SevenNet-l3i5 (machine-learned potential) predicts that orthorhombic CeCoSi₃ (Fmm2) has a cell volume V (20 atoms) of 322.2 Å³.
DFT-HSE06 gives orthorhombic Al₂S₂Se (Immm) a volume of the conventional unit cell of 191.7 Å³ and a number of formula units Z of 2.
mBEEF gives cubic Rh₂CuGe (Fm3̄m) a volume of the conventional unit cell (16 atoms) of 205.2 Å³.
revPBE+D3(BJ) gives SrMg2F6 (P-3m1) a conventional cell volume of 111.5 Å³ and a number of formula units Z of 1.
DFT-r2SCAN predicts that monoclinic TiHfCN (Pm) has a unit cell volume (Z = 4) of 176.0 Å³.
SevenNet-0 (machine-learned potential) gives tetragonal Na₂Zn (I4/mcm) a unit cell volume (Z = 4) of 322.3 Å³.
MACE-MPA-0 (machine-learned potential) predicts that monoclinic CoNi₂Sn₄ (C2/m) has a volume of the conventional unit cell of 253.1 Å³, a number of atoms in the cell of 14 and a volume per atom of 18.08 Å³.
r²SCAN+rVV10 gives monoclinic FrAgHfTe₃ (P2₁/m) a unit-cell volume of 414.0 Å³, a number of formula units Z of 2 and a volume per atom of 34.50 Å³.